compound & symmetry & system & functional & result \\
\hline
HBO2 & P21/c & electrons & r2SCAN+SOC & peak τ-scaled power factor σS²/τ at 300 K 3.2 ×10¹⁰ W/(m K² s); peak τ-scaled power factor σS²/τ at 600 K 11 ×10¹⁰ W/(m K² s); peak τ-scaled power factor σS²/τ at 900 K 22 ×10¹⁰ W/(m K² s) \\
Ba3Au8 & Immm & - & r2SCAN meta-GGA & density of electronic states at ε$_F$ 0.27 per eV per atom \\
K$_3$Ni$_2$F$_7$ & I4/mmm, tetragonal & - & r2SCAN+U & antiferromagnetic ordering temperature 119 K; molecular-field ordering temperature 226 K; Curie–Weiss temperature -237 K; magnon band width 58 meV; maximum spin wave speed c$_{max}$ 23 km/s \\
SrCuScSe$_2$S & Cmcm, orthorhombic & electrons & HSE06+SOC & S (900 K, doping 1e+18 cm⁻³) -581 μV K⁻¹; S (900 K, doping 1e+19 cm⁻³) -384 μV K⁻¹; S (900 K, doping 1e+20 cm⁻³) -198 μV K⁻¹; S (900 K, doping 1e+21 cm⁻³) -70 μV K⁻¹ \\